DFT results

YSbSe (P4/nmm)
functional: r²SCAN
density: 6.30 g/cm³
energy above competing phases: 5 meV/atom
cohesive energy: 4.59 eV/atom
states at Fermi level: 0.07 per eV per atom